DFT results

compound & symmetry & method & result \\
\hline
Ag₈Sb₅As₃S₁₆ & P1, #1 & r2SCAN & 45 component of the elastic stiffness tensor in Voigt notation 0.0 GPa; 46 component of the elastic stiffness tensor in Voigt notation -0.2 GPa; 56 component of the elastic stiffness tensor in Voigt notation -2.0 GPa \\
C₅H₄CaN₂O₅ & P2₁/c, #14 & r²SCAN+rVV10 & 46 component of the elastic stiffness tensor in Voigt notation 9.1 GPa \\
C₁₆H₃₆Ag₂N₈O₈ & P1̄, #2 & r²SCAN+rVV10 & 11 component of the elastic stiffness tensor in Voigt notation 57.5 GPa; 12 component of the elastic stiffness tensor in Voigt notation 12.5 GPa; 13 component of the elastic stiffness tensor in Voigt notation 17.6 GPa; 22 component of the elastic stiffness tensor in Voigt notation 29.8 GPa; 23 component of the elastic stiffness tensor in Voigt notation 10.1 GPa; 33 component of the elastic stiffness tensor in Voigt notation 18.9 GPa \\
PtLa₄Se₂S & P2/m, #10 & r²SCAN+rVV10 & 46 component of the elastic stiffness tensor in Voigt notation 10.2 GPa \\
BaSnB₂O₆ & R3̄, #148 & r2SCAN & 15 component of the elastic stiffness tensor in Voigt notation -15.9 GPa \\
IrCrAlO₆ & P4₂nm, #102 & r²SCAN+U & 11 component of the elastic stiffness tensor in Voigt notation 320 GPa; 12 component of the elastic stiffness tensor in Voigt notation 222 GPa; 13 component of the elastic stiffness tensor in Voigt notation 159 GPa; 33 component of the elastic stiffness tensor in Voigt notation 472 GPa; 44 component of the elastic stiffness tensor in Voigt notation 137 GPa; 66 component of the elastic stiffness tensor in Voigt notation 225 GPa \\
Ta₃TiO₆ & R3̄, #148 & r²SCAN+U & 15 component of the elastic stiffness tensor in Voigt notation -18.5 GPa \\
V₃SrO₉ & C222₁, #20 & r2SCAN & 44 component of the elastic stiffness tensor in Voigt notation 5.7 GPa; 55 component of the elastic stiffness tensor in Voigt notation 11.8 GPa; 66 component of the elastic stiffness tensor in Voigt notation 4.8 GPa \\
Nb2Co4P3 & P-62m & r2SCAN & 11 component of the elastic stiffness tensor in Voigt notation 409 GPa; 12 component of the elastic stiffness tensor in Voigt notation 171 GPa; 13 component of the elastic stiffness tensor in Voigt notation 167 GPa; 33 component of the elastic stiffness tensor in Voigt notation 373 GPa; 44 component of the elastic stiffness tensor in Voigt notation 137 GPa \\
Al₄Pt₂Ni₃ & C2/m, #12 & r2SCAN & 46 component of the elastic stiffness tensor in Voigt notation -4.1 GPa \\
Pt₂Rh₃Fe₃ & Pmmm, #47 & r2SCAN & 11 component of the elastic stiffness tensor in Voigt notation 315 GPa; 12 component of the elastic stiffness tensor in Voigt notation 179 GPa; 13 component of the elastic stiffness tensor in Voigt notation 188 GPa; 22 component of the elastic stiffness tensor in Voigt notation 315 GPa; 23 component of the elastic stiffness tensor in Voigt notation 179 GPa; 33 component of the elastic stiffness tensor in Voigt notation 331 GPa \\
Sn₂Al₂Ba₃ & Immm, #71 & r2SCAN & 11 component of the elastic stiffness tensor in Voigt notation 79.7 GPa; 12 component of the elastic stiffness tensor in Voigt notation 14.8 GPa; 13 component of the elastic stiffness tensor in Voigt notation 17.2 GPa; 22 component of the elastic stiffness tensor in Voigt notation 58.6 GPa; 23 component of the elastic stiffness tensor in Voigt notation 19.2 GPa; 33 component of the elastic stiffness tensor in Voigt notation 61.6 GPa \\